1. PtPdCu2 (Fm-3m), (110) surface, 8.4 Å film: HISS+SOC computed band gap 0.0 eV
2. C14H16CdCl4N2 (#14): HSE06 computed band gap 3.4 eV
3. Ti3S3Se2Te (#156): PBEsol+DMFT computed band gap 0.0 eV
4. C8H18N2Te4 (#12): HSE06+D3(BJ) computed band gap 1.3 eV